Computed values

DFT-PBEsol gives rhombohedral RhLi₃Ge (R3m) a unit cell volume (hexagonal axes) of 206.0 Å³, a number of atoms in the cell of 15 and a volume per atom of 13.73 Å³.

HISS+SOC predicts that cubic InBa₂PO₆ (Fm3̄m) has a unit cell volume (40 atoms) of 481.8 Å³.

DFT-PBEsol gives tetragonal Zn₃Mg₄O₇ (I4/mmm) a unit cell volume of 266.7 Å³ and a number of formula units Z of 2.

DFT-PBE gives monoclinic MoW₃Si₈ (C2/m) a volume of the conventional unit cell (24 atoms) of 329.4 Å³ and a volume per atom of 13.72 Å³.

SevenNet-l3i5 (machine-learned potential) predicts that hexagonal Sn₂NiZr₆ (P6̄2m) has a conventional cell volume (9 atoms) of 195.6 Å³.

MACE-MPA-0 (machine-learned potential) predicts that cubic GaY₃O (Pm3̄m) has a cell volume V (Z = 1) of 104.7 Å³ and a volume per atom of 20.94 Å³.

DFT-PBEsol predicts that LiGaS2 (Pna21) has a unit cell volume of 316.5 Å³ and a number of formula units Z of 4.

DFT-PBEsol predicts that rhombohedral LaKSTe (R3m) has a unit cell volume (hexagonal axes, 12 atoms) of 390.9 Å³.

DFT-r2SCAN predicts that trigonal AlLa₂Br₃ (P3̄m1) has a unit cell volume of 401.6 Å³ and a number of atoms in the cell of 12.

DFT-PBEsol gives rhombohedral Ni₄MgS₆ (R3̄) a volume of the unit cell (hexagonal axes, 33 atoms) of 468.9 Å³.

r2SCAN+rVV10 gives hexagonal MgSe (P6₃/mmc) a unit cell volume (8 atoms) of 162.6 Å³ and a volume per atom of 20.32 Å³.

EAM (force field) gives rhombohedral Al₂Cu₄AgNi (R3m) a volume of the unit cell (hexagonal axes) of 330.3 Å³ and a number of formula units Z of 3.

DFT-r2SCAN gives FeB-type TiSi a volume of the conventional unit cell (8 atoms) of 118.1 Å³.

DFT-PBEsol gives orthorhombic Zn₂SiGeAs₄ (Ama2) a volume of the conventional unit cell of 703.5 Å³, a number of formula units Z of 4 and a volume per atom of 21.99 Å³.

r2SCAN+rVV10 predicts that monoclinic AlTh₄As₃ (P2/c) has a volume of the unit cell (Z = 2) of 443.4 Å³ and a volume per atom of 27.71 Å³.

DFT-r2SCAN predicts that tetragonal Ni₄Rh (I4/mmm) (remark: doubtful) has a conventional cell volume (10 atoms) of 113.4 Å³ and a volume per atom of 11.34 Å³.